[DFT-LDA] GaAl₄InN₆ (P3m1, trigonal): unit cell volume = 133.7 Å³, number of atoms in the cell = 12
[r2SCAN+rVV10] ZrSrP₂ (R3̄m, rhombohedral): conventional cell volume (hexagonal axes, 12 atoms) = 274.7 Å³
[r2SCAN meta-GGA] Ga₂Nb₃TiN₂ (P3m1, trigonal): cell volume (Z = 1) = 109.0 Å³
[WC] Mg3GeS4 (I-42m): unit cell volume (16 atoms) = 379.2 Å³
[r2SCAN meta-GGA] AlInAu (P4/nmm, tetragonal): volume of the unit cell (Z = 2) = 123.7 Å³
[PET-OMat-S (machine-learned potential)] V₃B₂ (P4/mbm, tetragonal): cell volume = 98.96 Å³, number of formula units Z = 2
[GGA-PBEsol] HgPbSSe (R3̄m, rhombohedral): unit cell volume (hexagonal axes) = 578.9 Å³, number of formula units Z = 6
[PET-MAD (a learned potential that was trained on r2SCAN), at its own relaxed structure and not DFT's] rock-salt PbSe (Fm-3m): volume of the conventional unit cell (Z = 4) = 236.6 Å³
[vdW-DF2] Mg3MoN4 (Pmn21): unit cell volume = 219.9 Å³, number of atoms in the cell = 16
[r2SCAN meta-GGA] SrBaOI₂ (C2/m, monoclinic): unit cell volume (Z = 4) = 687.8 Å³
[r2SCAN meta-GGA] SnAuRb₂ (Cmcm, orthorhombic): volume of the conventional unit cell (32 atoms) = 1332 Å³
[GGA-PBE] rock-salt CaS: unit cell volume (Z = 4) = 188.0 Å³
[r2SCAN+rVV10] AgK₂As₃Se₆ (P2₁/c, monoclinic): cell volume V = 1336 Å³, number of atoms in the cell = 48
[r2SCAN meta-GGA] GaZn₂LiSe₄ (I4̄2m, tetragonal): cell volume = 366.6 Å³, number of atoms in the cell = 16
[GGA-PBEsol] Ti2VPtN (Cmmm) (remark: doubtful: it relaxed to a cell whose proportions differ from the given one's by over 8%): cell volume V = 128.0 Å³, number of formula units Z = 2
[HSE06 hybrid DFT] CsCd2InTe4 (P3121): volume of the conventional unit cell (Z = 3) = 935.5 Å³
[r2SCAN meta-GGA] IrRu₃ (Pmm2, orthorhombic): volume of the unit cell (4 atoms) = 54.89 Å³
[r2SCAN meta-GGA] BaYb2NiO5 (Immm): cell volume (18 atoms) = 235.2 Å³
[r2SCAN+D3(BJ)] Y₂GeBr₂ (C2/m, monoclinic): cell volume V (Z = 2) = 288.3 Å³, volume per atom = 28.83 Å³
[r2SCAN meta-GGA] Pt₂TlS₃ (P3̄m1, trigonal): conventional cell volume = 268.1 Å³, number of atoms in the cell = 12, volume per atom = 22.34 Å³
[GGA-PBEsol] InMg₃NaTe₅ (P2₁3, cubic): conventional cell volume = 1304 Å³, number of formula units Z = 4
[GGA-PBEsol] Mg₂SrF₆ (P3̄m1, trigonal): unit cell volume (9 atoms) = 108.0 Å³, volume per atom = 12.00 Å³
[r2SCAN meta-GGA] NiFe₄Cr (F4̄3m, cubic): cell volume (Z = 4) = 307.4 Å³
[r2SCAN meta-GGA] Hg₂Ge₂P₃As (C2, monoclinic): unit-cell volume = 369.3 Å³, number of formula units Z = 2